Compound & Symmetry & Functional & Result \\
\hline
CoNi2 & Immm, orthorhombic & DFT (r2SCAN) & energy above hull 6 meV/atom; cohesive energy 4.69 eV/atom; states at Fermi level 0.75 per eV per atom; unenhanced Sommerfeld coefficient 5.28 mJ/(mol K²); density 9.24 g/cm³ \\
Ba2Pt5Cu5 & Pmmm & DFT (r2SCAN) & energy above hull 0.0 meV/atom; cohesive energy 4.83 eV/atom; states at Fermi level 0.29 per eV per atom; unenhanced Sommerfeld coefficient 8.2 mJ/(mol K²); density 12.25 g/cm³; formation energy with spin-orbit coupling -0.477 eV/atom \\
Mg3Ag3Zn2 & Immm, orthorhombic & DFT (r2SCAN) & energy above hull 45 meV/atom; cohesive energy 2.22 eV/atom; states at Fermi level 0.23 per eV per atom; unenhanced Sommerfeld coefficient 4.40 mJ/(mol K²); density 6.40 g/cm³ \\
CaSc4Au5 & P4/mmm, tetragonal & DFT (r2SCAN) & energy above hull 8 meV/atom; cohesive energy 4.38 eV/atom; states at Fermi level 0.56 per eV per atom; unenhanced Sommerfeld coefficient 13.2 mJ/(mol K²); density 9.94 g/cm³; formation energy with spin-orbit coupling -0.882 eV/atom \\